DFT results

compound, space group, method, result
InRuCoSc, F-43m, DFT (r2SCAN), plasma frequency 2.81 eV; rms Fermi velocity 2.51 ×10⁵ m/s; resistivity times mean free path 17.7 ×10⁻¹⁶ Ω m²
Sn3AuCa3Ge2, P-62m, DFT (r2SCAN), plasma frequency 4.52 eV; rms Fermi velocity 7.21 ×10⁵ m/s; resistivity times mean free path 18.4 ×10⁻¹⁶ Ω m²; lowest plasma frequency 4.07 eV; highest plasma frequency 4.73 eV; resistivity times mean free path along best axis 17.2 ×10⁻¹⁶ Ω m²